Formula  Space group  Theory  Volume of the unit cell [Å³]  Number of atoms in the cell  Volume per atom [Å³]
Al1 C1 N1 W1  P63mc  r2SCAN meta-GGA  75.12  8  9.390